{"formula": "Au2 Ga1 In1 O6", "sg": "C2/c, no. 15", "xc": "DFT (r2SCAN)", "Au-projected ⟨ω_ph⟩ [1/cm]": 163, "In-projected ⟨ω_ph⟩ [1/cm]": 145, "Ga-projected ⟨ω_ph⟩ [1/cm]": 217, "O-projected ⟨ω_ph⟩ [1/cm]": 466}
{"formula": "CsEuAsS3", "sg": "P21/c", "xc": "r2SCAN+rVV10", "magnitude of the Eu quadrupole coupling constant [MHz]": 197, "max. NQR freq. (Eu) [MHz]": 55.4, "EFG V_zz (As) [×10²¹ V/m²]": -18.7, "η_Q(As)": 0.19, "magnitude of the As quadrupole coupling constant [MHz]": 141, "max. NQR freq. (As) [MHz]": 70.9}
{"formula": "I2 Pb2 Te1", "sg": "R-3m, no. 166", "xc": "AK13", "average high-frequency dielectric constant": 7.449, "direction-averaged n(0)": 2.729}
{"formula": "amorphous Ge23Ga5Se72", "xc": "r2SCAN with HSE06's shift", "remark": "a learned potential made the glass", "index of refraction at 1550 nm": 2.429}
{"formula": "Ag2 Ga1 In1 Te4", "sg": "I-4, no. 82", "case": "vanadium substituting for Ga, growth conditions giving the lowest defect formation energy", "xc": "r2SCAN+rVV10 with HSE06 band edges", "remark": "further charges may be stable", "formation energy with the Fermi level at midgap [eV]": 0.78}
{"formula": "Cs2LiY(BH4)6", "sg": "Fm-3", "xc": "DFT (r2SCAN)", "avg. on-site spring constant k of Cs [N/m]": 16, "avg. on-site spring constant k of Li [N/m]": 8, "avg. on-site spring constant k of Y [N/m]": 181, "avg. on-site spring constant k of B [N/m]": 497, "avg. on-site spring constant k of H [N/m]": 142}
{"formula": "film of α-FeSi2 on Si(100), with Ga segregation", "xc": "DFT (r2SCAN)", "specific interface energy γ_i [J/m2]": 1.23}
{"formula": "α-quartz SiO2", "sg": "P3221", "case": "Hf on Si's site next to Zr on Si's site", "xc": "hybrid DFT (HSE06)", "binding energy of the complex for Fermi energy at the valence band edge (energy cost of separating the pair) [eV]": 0.41, "binding energy of the complex for Fermi energy at mid-gap (energy cost of separating the pair) [eV]": -0.26, "binding energy of the complex for Fermi energy at the conduction band edge (energy cost of separating the pair) [eV]": 0.24, "binding energy of the complex for neutral pair from neutral constituents (energy cost of separating the pair) [eV]": -0.26}